First-principles data

Within r2SCAN, tetragonal Co7Ge3Mn2 (space group I4/mmm, #139) is found to have a conventional cell volume of 276.5 Å³, a number of atoms in the cell of 24 and a volume per atom of 11.52 Å³.

monoclinic GeLa2O7Si (space group Cm, #8) was studied in r2SCAN, where its conventional cell volume equals 335.8 Å³ and its number of atoms in the cell equals 22.